Calculations on InZnYTe3 (space group Cmcm) with r²SCAN+rVV10 yield an elastic tensor component C11 of 67.5 GPa, an elastic tensor component C12 of 22.2 GPa, an elastic tensor component C13 of 10.3 GPa, an elastic tensor component C22 of 37.0 GPa, an elastic tensor component C23 of 10.9 GPa and an elastic tensor component C33 of 66.6 GPa.
Calculations on WLuO4 (space group P2/c) with r²SCAN+U yield an elastic tensor component C11 of 341 GPa, an elastic tensor component C12 of 112 GPa, an elastic tensor component C13 of 139 GPa, an elastic tensor component C22 of 220 GPa, an elastic tensor component C23 of 133 GPa and an elastic tensor component C33 of 294 GPa.
Calculations on MgGeP (space group R-3m) with r²SCAN yield an elastic tensor component C11 of 109 GPa, an elastic tensor component C12 of 51.4 GPa, an elastic tensor component C13 of 18.4 GPa, an elastic tensor component C33 of 149 GPa, an elastic tensor component C44 of 31.0 GPa and an elastic tensor component C14 of -6.7 GPa.
With r²SCAN+U, we obtain for CaCrO(AsO4) (space group C2/c) (remark: elastically unstable) an elastic tensor component C46 of 36.6 GPa.